Computed values

- Al7BN8 (Cm), P replacing Al, Wyckoff 4b, (x, y, z) = (0.26, 0.25, 0.51): r²SCAN with HSE06 band edges (remark: further charges may be stable) average vibrational quantum for hole capture by a center of charge -2 96 meV